DFT results

PET-OMat-S (machine-learned potential) run on Zr2TaCo2Si3 [Cmc21] finished: unit cell volume = 478.7 Å³, number of formula units Z = 4
LDA run on MgLaNO [No. 123] finished: unit cell volume = 59.07 Å³, number of formula units Z = 1
GGA-PBE run on TiMoCu₂ [No. 187] finished: unit cell volume = 57.32 Å³, number of atoms in the cell = 4
PET-OMAD-S (machine-learned potential) run on In₂Te₂S [No. 8] finished: unit cell volume (10 atoms) = 315.7 Å³, volume per atom = 31.57 Å³
r²SCAN run on LiThAgAs₂ [No. 156] finished: unit cell volume = 112.4 Å³, number of atoms in the cell = 5
GGA-PBE run on rock-salt HfB [Fm-3m] finished: unit cell volume (Z = 4) = 113.0 Å³
GGA-PBE run on Ti2InN [P63/mmc] finished: unit cell volume = 116.3 Å³, number of atoms in the cell = 8
MACE-MPA-0+D3(BJ) (machine-learned potential) run on Ba₂SrCaC₄O₁₂ [No. 6] finished: unit cell volume = 283.5 Å³, number of formula units Z = 1
MACE-MPA-0 (machine-learned potential) run on GaAl [Aem2] finished: unit cell volume = 158.3 Å³, number of formula units Z = 4
r²SCAN run on C15 SrRh₂ finished: unit cell volume = 455.0 Å³, number of formula units Z = 8, volume per atom = 18.96 Å³
r²SCAN run on LiMnSe₂ [No. 156] finished: unit cell volume = 96.00 Å³, number of atoms in the cell = 4
GGA-PBE run on tetragonal rutile VO₂ finished: unit cell volume = 59.85 Å³, number of formula units Z = 2, volume per atom = 9.975 Å³